[PBEsol] orthorhombic In3BP4 (Imm2): volume of the conventional unit cell (16 atoms) = 357.7 Å³
[optB88-vdW] orthorhombic InB5P6 (Amm2): unit-cell volume = 438.3 Å³, number of atoms in the cell = 24
[HSE06] monoclinic Ag2ZnTiS3Te (Cm): cell volume V (16 atoms) = 384.6 Å³
[LDA] tetragonal MoSe2 (molybdenum(IV) selenide) (P42/mnm): conventional cell volume (Z = 2) = 125.8 Å³
[r2SCAN] triclinic Sr3Ru3O13 (P-1): unit cell volume = 543.0 Å³, number of atoms in the cell = 38
[r2SCAN] Si5Ge (I-4m2): cell volume V = 246.0 Å³, number of atoms in the cell = 12
[SevenNet-0 (machine-learned potential)] orthorhombic NaLuRhSb (Imm2): volume of the unit cell (Z = 2) = 156.9 Å³
[rev-vdW-DF2] Sn4S3Se4Te (P3m1): unit cell volume = 308.3 Å³, number of formula units Z = 1